First-principles data

NaCo2O3(OH) (space group P21/m), no spin by r2SCAN -> density ρ 5.04 g/cm³, atomization energy per atom 4.44 eV atom⁻¹
3C-SiC (space group F-43m), +2.4% uniaxial strain along [110] by GFN1-xTB (tight binding) -> calculated direct gap Eg,dir 3.688 eV [observed: unstrained SiC (cubic, F-43m): smallest direct gap 6.0 eV (300 K)]